{"compound": "I-42d ZnSnSb2(110) on F-43m GaSb(110)", "method": "r²SCAN+rVV10 with dielectric-dependent hybrid r²SCAN band edges", "remark": "not checked against measurements", "valence offset (film less substrate) [eV]": 0.07, "conduction offset (film less substrate) [eV]": -0.19}
{"compound": "TlInS2(10-10)/Ba3GeO(010) interface", "method": "r²SCAN+rVV10 with HSE06 band edges", "valence offset (film less substrate) [eV]": -0.98, "conduction offset (film less substrate) [eV]": -0.78}
{"compound": "Pca21 CoAsS(010) on Fd-3m MgAl2O4(100)", "method": "r²SCAN+rVV10 with HSE06 band edges", "valence offset (film less substrate) [eV]": 3.01, "conduction offset (film less substrate) [eV]": -2.48}
{"compound": "InSb(100)/HgCdTe2(001) [zincblende (100)] interface", "method": "r²SCAN+rVV10", "remark": "not checked against measurements", "valence offset (film less substrate) [eV]": 0.17, "conduction offset (film less substrate) [eV]": 0.00}
{"compound": "Ibam SiS2(010) on Cmcm Sr2Ta2O7(010)", "method": "r²SCAN+rVV10 with HSE06 band edges", "valence offset (film less substrate) [eV]": 0.459, "conduction offset (film less substrate) [eV]": -0.0221}
{"compound": "PbS(110)/ZnSnAs2(110) interface, lattice match 2", "method": "r²SCAN+rVV10 with HSE06 band edges", "valence offset (film less substrate) [eV]": -0.172, "conduction offset (film less substrate) [eV]": -0.372}
{"compound": "RbHoO2(10-14)/GaSb(110) interface", "method": "r²SCAN+rVV10 with HSE06 band edges", "remark": "4f levels left out", "valence offset (film less substrate) [eV]": -2.36, "conduction offset (film less substrate) [eV]": 2.09}
{"compound": "CaMg2N2(0001)/CaAgAs(0001) interface", "method": "r²SCAN+rVV10 with HSE06 band edges", "valence offset (film less substrate) [eV]": -1.93}